Formula & Space group & Method & Remark & Result \\
\hline
LiBeF3 & Pnma & r²SCAN0 & - & unit cell volume (Z = 4) 147.8 Å³ \\
LaSc₂O₄ & Cmcm & r2SCAN & - & unit cell volume (Z = 4) 356.4 Å³; volume per atom 12.73 Å³ \\
Ba₃CaFe₂Se₉ & P3m1 & HSE06 & not the ground state & unit cell volume 426.7 Å³; number of formula units Z 1 \\
Sb₂TeSe₂ & C2/m & rev-vdW-DF2 & - & unit cell volume (20 atoms) 581.1 Å³ \\
silver chromium disulfide & R3m & PET-OMat-S (machine-learned potential) & - & unit cell volume (hexagonal axes) 222.1 Å³; number of atoms in the cell 12; volume per atom 18.51 Å³ \\
PtSi₂O₆ & C2 & r2SCAN & - & unit cell volume (Z = 12) 1460 Å³ \\
Cr₄Ir₃Rh & I4/mmm & HSE06 & - & unit cell volume 201.8 Å³; number of atoms in the cell 16 \\
HfTa₃N₄ & C2/m & PBEsol & - & unit cell volume (16 atoms) 174.0 Å³; volume per atom 10.88 Å³ \\